Simulation summary

| formula | space group | case | measured | method | result |
|---|---|---|---|---|---|
| BaLa3Ga4 intermetallic | Pmmn, No. 59 | - | - | r2SCAN+rVV10, harmonic | upper edge divided by lower edge of the lowest-frequency gap in the r2SCAN phonon spectrum (set to 1 without a gap) 1.14; zero-point energy EZP from r2SCAN phonons 18.8 meV per atom; r2SCAN phonon entropy Sph(298 K) 362.4 J/(mol K) |
| AlN | Fm-3m | - | AlN (P63mc): standard entropy = 20.2 J/(mol K) (single crystal, 298 K) | r2SCAN, harmonic | upper edge divided by lower edge of the lowest-frequency gap in the r2SCAN phonon spectrum (set to 1 without a gap) 1; zero-point energy EZP from r2SCAN phonons 93.0 meV per atom; r2SCAN phonon entropy Sph(298 K) 20.0 J/(mol K) |
| rock-salt ScSe | Fm-3m, No. 225 | - | - | r2SCAN, harmonic | upper edge divided by lower edge of the lowest-frequency gap in the r2SCAN phonon spectrum (set to 1 without a gap) 1; zero-point energy EZP from r2SCAN phonons 28.6 meV per atom; r2SCAN phonon entropy Sph(298 K) 70.8 J/(mol K) |
| RuIn2 intermetallic | Fddd, No. 70 | - | - | r2SCAN, harmonic | upper edge divided by lower edge of the lowest-frequency gap in the r2SCAN phonon spectrum (set to 1 without a gap) 1; zero-point energy EZP from r2SCAN phonons 24.9 meV per atom; r2SCAN phonon entropy Sph(298 K) 114.9 J/(mol K) |
| yttrium aluminum nitride (Y3AlN) | Pm-3m, No. 221 | - | - | r2SCAN, harmonic | upper edge divided by lower edge of the lowest-frequency gap in the r2SCAN phonon spectrum (set to 1 without a gap) 1.43; zero-point energy EZP from r2SCAN phonons 39.5 meV per atom; r2SCAN phonon entropy Sph(298 K) 146.5 J/(mol K) |
| Al2O12Si3Sr3 | Ia-3d, No. 230 | - | - | r2SCAN, harmonic | upper edge divided by lower edge of the lowest-frequency gap in the r2SCAN phonon spectrum (set to 1 without a gap) 1.27; zero-point energy EZP from r2SCAN phonons 83.9 meV per atom; r2SCAN phonon entropy Sph(298 K) 290 J/(mol K) |
| SbTe4Y5 | I4/m, No. 87 | element: Te | - | r2SCAN+rVV10, harmonic | upper edge divided by lower edge of the lowest-frequency gap in the r2SCAN phonon spectrum (set to 1 without a gap) 1; zero-point energy EZP from r2SCAN phonons 21.3 meV per atom; r2SCAN phonon entropy Sph(298 K) 425 J/(mol K); r2SCAN Te-projected mean phonon frequency ⟨ω⟩ 113 cm^-1; mean force constant of Te (r2SCAN) 110 N/m; square root of the one-axis MSD of tellurium atoms at 0 K calculated with the r²SCAN functional 0.0382 Å |
| lanthanum rhodium selenide (LaRhSe3) | Pnma, No. 62 | - | - | r2SCAN, harmonic | upper edge divided by lower edge of the lowest-frequency gap in the r2SCAN phonon spectrum (set to 1 without a gap) 1; zero-point energy EZP from r2SCAN phonons 27.5 meV per atom; r2SCAN phonon entropy Sph(298 K) 179.5 J/(mol K) |